Computed values

formula & space group & method & result \\
\hline
orthorhombic YGe2 & Cmcm, no. 63 & r2SCAN meta-GGA & unit cell volume (12 atoms) 258.0 Å³; volume per atom 21.50 Å³ \\
InSb & P4/nmm & r2SCAN+rVV10 & unit-cell volume (4 atoms) 116.1 Å³; volume per atom 29.03 Å³ \\